Computed values

crystal, space group, case, theory, remark, result
HfTaFeCo, F-43m, -, r2SCAN, -, modulus of rigidity 78.2 GPa; elastic modulus (E) 205 GPa; Poisson's ratio σ 0.31; mass per unit volume 13.1 g/cm3; bulk modulus 181 GPa; universal anisotropy index A^U 0.10
Mg2Sn2Bi, P2_1/m, 119Sn Mössbauer parameters, r2SCAN+rVV10, -, ⟨δ⟩ relative to CaSnO3 or SnO2 2.59 mm/s
C12H10Cu3N36O2, P-1, -, r2SCAN+rVV10, -, oxygen electric field gradient (Vzz) -14.0 ×10²¹ V/m²; O quadrupolar asymmetry parameter ηQ 0.80; magnitude of the O quadrupole coupling constant 8.67 MHz; frequency of the uppermost O NQR line 2.37 MHz
Cu2(SO4)3, C2/c, -, r2SCAN, -, occupation n_3d per Cu atom 9.1; occupied Cu 3d band center relative to the valence band maximum -2.18 eV; occupation n_3p per S atom 1.2; occupied S 3p band center relative to the valence band maximum -6.04 eV; occupation n_2p per O atom 4.8; occupied O 2p band center relative to the valence band maximum -2.99 eV
FePaV2O8, Cm, -, r2SCAN+U, -, site-resolved magnetic moment (Fe) 3.43 μ_B; site-resolved magnetic moment (Pa) -0.06 μ_B
Zr5AlC2, P-6m2, -, vdW-DF2, -, mean density of states in a window of roughly ±0.4 eV centred on EF 0.595 states/eV per atom
DySb2AsSe5S, P21/m, -, r2SCAN+rVV10, 4f moments left out, total magnetic moment per atom 0.00 μ_B/atom
Sr2NiRuO6, I4/m, -, r2SCAN+U, -, site-resolved magnetic moment (Ni) 1.72 μ_B; site-resolved magnetic moment (Ru) 1.11 μ_B
YNaSSe, Cmmm, -, r2SCAN, -, softest optical mode frequency at q = 0 (negative if unstable) 54.83 cm-1
Sr2LaNbO6, C2/m, -, rev-vdW-DF2, -, theoretical band gap 3.19 eV
Zn3InAlS6, R3m, in the Zn3GaAlS6 lattice, HISS, -, theoretical direct band gap 1.232 eV
BaPtIn2Ge, I4mm, -, r2SCAN, -, theoretical energy gap including spin-orbit interaction 0.00 eV
Sr3SnS4, I4/mmm, -, r2SCAN+rVV10, has imaginary modes, frequency of the most unstable phonon mode -136 cm-1; maximum phonon wavenumber 286 cm-1; highest zone-center longitudinal optical phonon frequency 286 cm-1
Rh3Sn, P6_3/mmc, -, PBEsol, -, average volume per atom 14.9 Å³ per atom
AlP1−xSbx (x = 0.875)/ZnxMg1−xTe (x = 0.875) interface grown on InAs(110), -, -, HSE06+SOC, this method failed a lab check: barrier for electrons, ΔEc (Zn0.875Mg0.125Te relative to AlP0.125Sb0.875) 0.152 eV
Ba2NF(10-10), R-3m, film thickness 3.4 Å, LDA, doubtful: it includes the strain energy of another functional's geometry, surface energy 0.96 J/m^2
MgCuSi, P4/nmm, -, PET-OMAD-S (machine-learned potential), without LO-TO splitting, maximum zone-center phonon frequency (no LO-TO splitting) 328 cm-1
TiP-type HfAs, -, -, r2SCAN, -, heat of formation -1.15 eV atom⁻¹
Nb3Ga/O-terminated diamond(110) Schottky junction, -, -, r2SCAN with HSE06 band edges, this method failed its lab check, n-type Schottky barrier 3.23 eV; p-type Schottky barrier 2.07 eV
Mg4VO5, I4/m, -, r2SCAN+U, -, "298 K rms displacement ⟨u_c²⟩^(1/2) of magnesium atoms 0.064 Å; root mean square atomic displacement (Mg, ⊥ c, 298 K) 0.063 Å; 298 K rms displacement ⟨u_c²⟩^(1/2) of vanadium atoms 0.052 Å; root mean square atomic displacement (V, ⊥ c, 298 K) 0.054 Å; 298 K rms displacement ⟨u_c²⟩^(1/2) of oxygen atoms 0.064 Å; root mean square atomic displacement (O, ⊥ c, 298 K) 0.063 Å"
HfNbZnIn, P4mm, -, HSE03, -, softest optical mode frequency at q = 0 (negative if unstable) 92.58 cm-1
Sr2Au6ZnAl, C2/m, -, r2SCAN, -, average interband ε₂ between 800 and 2500 nm 38
B1 magnesia, -, platinum in an interstitial position (Pt_i), HSE06, further charges may be stable, E(+2/+4) - E_VBM 0.56 eV; E_CBM - E(+2/+4) 5.98 eV; E(+1/+2) - E_VBM 2.49 eV; E_CBM - E(+1/+2) 4.05 eV; E(0/+1) - E_VBM 2.71 eV; E_CBM - E(0/+1) 3.83 eV
sulvanite (Cu3VS4), -, "copper antisite on the vanadium site (Cu_V), at the allowed chemical potentials that minimize its formation energy", r2SCAN with HSE06 band edges, -, formation energy in the -2 charge state with the Fermi level at the valence band maximum 4.43 eV; formation energy in the -3 charge state with the Fermi level at the valence band maximum 7.00 eV